Computed values

| compound | symmetry | functional | result |
|---|---|---|---|
| SrGe2O | P63mc | DFT-r2SCAN | unit-cell volume 169.5 Å³; number of atoms in the cell 8 |
| Al<sub>2</sub>GaSb<sub>3</sub> | I-4m2 | PBE+D3(BJ) | volume of the conventional unit cell 347.4 Å³; number of atoms in the cell 12 |
| tungsten trifluoride | C2/m | r²SCAN+rVV10 | conventional cell volume 185.2 Å³; number of formula units Z 4; volume per atom 11.58 Å³ |
| YLiAs | P6<sub>3</sub>/mmc | DFT-PBE | volume of the conventional unit cell 115.3 Å³; number of atoms in the cell 6; volume per atom 19.21 Å³ |